- monoclinic FrTiI₃ (C2/m): r2SCAN+U+rVV10 electron effective mass 17.00 m₀
- triclinic C₁₅H₁₀BF₂NO (P1̄): r2SCAN+rVV10 electron effective mass 4.80 m₀
- monoclinic C₁₄H₁₀ClP (P2₁): r2SCAN+rVV10 electron effective mass 2.90 m₀
- Bi6SiTe10 (R-3m): r2SCAN+rVV10 electron effective mass 0.43 m₀
- rhombohedral Rb₂Pd₃PtO₆ (R3̄m): DFT (r2SCAN) electron effective mass 5.10 m₀
- orthorhombic K₂YNb₅O₁₅ (Cmmm): DFT (r2SCAN) electron effective mass 0.63 m₀
- orthorhombic Al₃N₂As (Cmc2₁), biaxial ε_∥ = +1.5%, (001) plane: TM electron effective mass 0.33 m₀
- trigonal CdUTiO₆ (P3̄1c): DFT (r2SCAN) electron effective mass 29.00 m₀